{"formula": "Ag2SiSeTe2", "sg": "Cmc21, orthorhombic", "case": "-0.8% biaxial strain in the (100) plane", "xc": "HSE06", "calculated E_gap [eV]": 1.20}
{"formula": "MnCuYTe3", "sg": "Cmcm, orthorhombic", "xc": "r²SCAN+rVV10", "electric field gradient (EFG) Vzz at yttrium nuclei [×10²¹ V/m²]": -1.08, "EFG asymmetry (Y)": 0.98, "electric field gradient (EFG) Vzz at copper nuclei [×10²¹ V/m²]": 1.02, "EFG asymmetry (Cu)": 0.88, "modulus of the copper nuclear quadrupole coupling e²Qq/h [MHz]": 5.42, "frequency of the uppermost Cu NQR line [MHz]": 3.04}
{"formula": "C19H15ClN2O", "sg": "P-1, triclinic", "xc": "r²SCAN+rVV10", "n(N 2p) per atom summed over filled states": 3.2, "centre of gravity of the occupied N 2p states with respect to the top of the valence band [eV]": -5.39, "n(Cl 3p) per atom summed over filled states": 5.1, "centre of gravity of the occupied Cl 3p states with respect to the top of the valence band [eV]": -4.19}
{"formula": "InAs/In0.8125Al0.1875P on InP(001)", "xc": "HSE06 + spin-orbit coupling", "conduction band offset (In0.8125Al0.1875P relative to InAs) [eV]": 0.722, "valence band offset (InAs relative to In0.8125Al0.1875P) [eV]": 0.635, "calculated band gap of InAs [eV]": 0.319, "calculated band gap of In0.8125Al0.1875P [eV]": 1.676}
{"formula": "NbTi5Mg4O16", "sg": "P1, triclinic", "xc": "r²SCANh", "magnetic moment [μB/atom]": 0.00}
{"formula": "AlGaN2", "sg": "P3m1, trigonal", "case": "N_Ga", "xc": "r²SCAN with HSE06 band edges", "zero-phonon line for electron capture in charge state +1 [eV]": 2.11, "relaxation energy for electron capture in charge state +1 [eV]": 0.75, "average phonon energy for electron capture in charge state +1 [meV]": 63, "lower bound on the electron–phonon coupling strength (Huang–Rhys S) for electron capture at defect charge +1": 12.0, "classical CC-diagram barrier to nonradiative electron trapping by a defect of charge +1 [eV]": 0.61, "peak photon energy emitted if electron capture by the +1 charge state is radiative [eV]": 1.36}
{"formula": "BiSc3Sb2", "sg": "Immm, orthorhombic", "xc": "r²SCAN+rVV10", "modulus of the antimony nuclear quadrupole coupling e²Qq/h [MHz]": 9.70, "frequency of the uppermost Sb NQR line [MHz]": 2.91}
{"formula": "Fe6TiGe6", "sg": "P6/mmm, hexagonal", "xc": "r²SCAN", "magnetic moment [μB/atom]": 0.00}
{"formula": "AgSrSeF", "sg": "P4/nmm, tetragonal", "xc": "r²SCAN", "average on-site force constant of Ag [N/m]": 42, "average on-site force constant of Sr [N/m]": 92, "average on-site force constant of Se [N/m]": 80, "average on-site force constant of F [N/m]": 71}
{"formula": "SnAg2Se2", "sg": "C2/c, monoclinic", "xc": "HSE06", "calculated smallest direct band-gap energy Eg,dir [eV]": 0.26, "calculated Eg (with SOC) [eV]": 0.00}
{"formula": "VRuRhPt", "sg": "Pmmm", "xc": "r²SCAN", "bare intraband plasma frequency ħω_p [eV]": 5.49, "lowest bare plasma energy over all polarisations [eV]": 5.05, "position of the lowest plasmon resonance [eV]": 12.11, "localized surface plasmon resonance quality factor −ε1/ε2 at 633 nm": 0.09, "absorptance averaged over the solar spectrum in the opaque limit [%]": 28, "T_vis of a 10 nm film [%]": 6}
{"formula": "PdPtCoY4", "sg": "P2/m, monoclinic", "xc": "HSE06", "electronic DOS in a window of about ±0.4 eV centered on the Fermi energy [states/eV per atom]": 0.483}
{"formula": "Pt9V2Ti", "sg": "P4/mmm, tetragonal", "xc": "r²SCAN", "n(Ti 3d) per atom summed over filled states": 2.7, "Ti 3d-band center vs. EF (occupied states) [eV]": -3.22, "n(V 3d) per atom summed over filled states": 3.7, "V 3d-band center vs. EF (occupied states) [eV]": -2.14, "n(Pt 5d) per atom summed over filled states": 8.9, "Pt 5d-band center vs. EF (occupied states) [eV]": -3.88}
{"formula": "Zr3Pt3In2Al", "sg": "Amm2", "xc": "r²SCAN", "stiffness coefficient c11 [GPa]": 190, "stiffness coefficient c12 [GPa]": 110, "stiffness coefficient c13 [GPa]": 127, "stiffness coefficient c22 [GPa]": 254, "stiffness coefficient c23 [GPa]": 98.7, "stiffness coefficient c33 [GPa]": 248}
{"formula": "Ag15Mg2Sr2", "sg": "R-3m, rhombohedral", "xc": "r²SCAN", "bare plasma frequency ωpl [eV]": 5.78, "RMS Fermi velocity [×10⁵ m/s]": 8.61, "ρ·λ [×10⁻¹⁶ Ω m²]": 13.2, "min. plasma freq. [eV]": 5.57, "maximum plasma frequency [eV]": 6.18, "product of resistivity and electron mean free path along the most favourable axis [×10⁻¹⁶ Ω m²]": 12.1}
{"formula": "SnCa4As", "sg": "P4/mmm, tetragonal", "xc": "r²SCAN", "electric field gradient (EFG) Vzz at arsenic nuclei [×10²¹ V/m²]": -1.05, "EFG asymmetry (As)": 0.00, "modulus of the arsenic nuclear quadrupole coupling e²Qq/h [MHz]": 7.86, "frequency of the uppermost As NQR line [MHz]": 3.93}
{"formula": "CsSbS2 (110)", "sg": "P21/c, monoclinic", "case": "terminated by Cs over S", "xc": "r²SCAN+rVV10", "azimuthally averaged tensile surface stress [N/m]": 0.1}
{"formula": "ScHf2NiCu2Al3", "sg": "Amm2", "case": "(010) surface, 16.7 Å film", "xc": "r²SCAN+rVV10", "remark": "doubtful: it includes the strain energy of another functional's geometry", "γ_surf [J/m²]": 2.48}
{"formula": "NdAsO4", "sg": "I41/a, tetragonal", "case": "at 600 K", "xc": "r²SCAN", "phonon thermal conductivity (κph) [W/(m K)]": 4.3, "κL (isotopically pure) [W/(m K)]": 4.3, "lattice thermal conductivity at a grain size of 100 nm [W/(m K)]": 3.4, "lattice thermal diffusivity (D_lat) [mm²/s]": 1.5, "constant-volume volumetric heat capacity ρc_v [MJ/(m³ K)]": 2.97, "heat-capacity-weighted anharmonic linewidth-to-frequency ratio in percent": 2.5}
{"formula": "Ni3Si4 (11-20)", "sg": "R-3m, rhombohedral", "case": "5.4 Å film", "xc": "HSE06", "work function Φ [eV]": 5.01}
{"formula": "AcScB2O6", "sg": "R-3, rhombohedral", "xc": "r²SCAN", "me* (∥ ab) [m_0]": 2.7, "electron effective mass me* along the c direction [m_0]": 3.4}
{"formula": "ScB2C2 (001)", "sg": "Pbam, orthorhombic", "case": "terminated by a half layer of Sc over B2C2", "xc": "r²SCAN", "displacement of surface scandium atoms away from the middle of the slab [Å]": -0.21}
{"formula": "AgScGe", "sg": "P-62m, hexagonal", "case": "hole-type charge carriers", "xc": "r²SCAN + spin-orbit coupling", "remark": "The undoped crystal's own electrons and holes change the coefficient by 10 μV/K or more up to 10²⁰ per cm³ at 300 K, up to 10²¹ at 600 K and up to 10²¹ at 900 K, and the second set's often at heavier doping and lower temperature too. Those values, of which some even have their sign reversed, hang on the overlap, and on giving electrons and holes the same relaxation time. r2SCAN can close a real gap. HSE06 gives these bands no gap", "S (300 K, doping 1e+18 cm⁻³) [μV K⁻¹]": -16, "S (300 K, doping 1e+19 cm⁻³) [μV K⁻¹]": -16, "S (300 K, doping 1e+20 cm⁻³) [μV K⁻¹]": -13, "S (300 K, doping 1e+21 cm⁻³) [μV K⁻¹]": 38}
{"formula": "MgCdSi2As4", "sg": "I-4", "case": "As vacancy", "xc": "DD-RSH-CAM", "(3+/2+) thermodynamic transition level above the valence band edge [eV]": 0.17, "(3+/2+) thermodynamic transition level below the conduction band edge [eV]": 1.77, "(2+/+) thermodynamic transition level above the valence band edge [eV]": 0.24, "(2+/+) thermodynamic transition level below the conduction band edge [eV]": 1.70, "(+/0) thermodynamic transition level above the valence band edge [eV]": 0.79, "(+/0) thermodynamic transition level below the conduction band edge [eV]": 1.15}
{"formula": "Mn2MgO4", "sg": "Cc, monoclinic", "xc": "r²SCAN+U", "Pugh's ratio B/G": 2.56, "longitudinal speed of sound [km/s]": 7.55, "speed of sound (transverse waves) [km/s]": 3.83, "mean sound speed [km/s]": 4.29, "Debye temperature θD [K]": 579, "glass limit of κ_lat [W/(m K)]": 1.7}
{"formula": "MnAgCl5", "sg": "Cc, monoclinic", "xc": "r²SCAN+U+rVV10", "average Ag spin magnetic moment within the atomic sphere [μB]": 0.40, "average Mn spin magnetic moment within the atomic sphere [μB]": 3.70}
{"formula": "Cr2CuS4", "sg": "Fd-3m, cubic", "case": "started as Fd-3m", "xc": "PBEsol", "electronic DOS in a window of about ±0.4 eV centered on the Fermi energy [states/eV per atom]": 0.433, "largest atomic spin magnetic moment [μB]": 2.627, "energy difference ΔE with respect to the I41/amd phase [meV atom⁻¹]": 0.000}
{"formula": "Cu2BaSi3", "sg": "Cmcm, orthorhombic", "xc": "r²SCAN", "ρλ figure of merit along the worst transport axis [×10⁻¹⁶ Ω m²]": 28.0}
{"formula": "Zn3La4Ge", "sg": "P4/mmm, tetragonal", "xc": "r²SCAN", "R(450 nm) [%]": 56, "R(550 nm) [%]": 59, "R(633 nm) [%]": 58, "R(650 nm) [%]": 58}
{"formula": "I-42d SiO2(001) on Pm-3m RbCaF3(100)", "xc": "r²SCAN+rVV10", "closest atomic contact across the interface [Å]": 1.61}
{"formula": "Er2SrS4", "sg": "Pnma, orthorhombic", "xc": "r²SCAN", "incompressibility [GPa]": 68}
{"formula": "Ga2IrLa6", "sg": "Amm2, orthorhombic", "xc": "r²SCAN", "N(EF) including spin-orbit coupling [per eV per atom]": 0.76}